Simulation summary

We ran the Bethe-Salpeter equation for an X-ray absorption spectrum (on r²SCAN's bands) on Zn3WN4 in Pmn21, No. 31 (remark: at one of N's 3 sites) and found that its N K-edge XANES first-peak cross section (BSE) is 1.89 Mb.